Simulation summary

PBE force theorem, Monte Carlo predicts that Sc₂HfFe₆ (Imma) (transition: Curie) has a TC (magnetic force theorem) of 966 K.
PBE force theorem, Monte Carlo gives CrGeO₄ (I4₁/a) (transition: Curie) a TC (magnetic force theorem) of 252 K.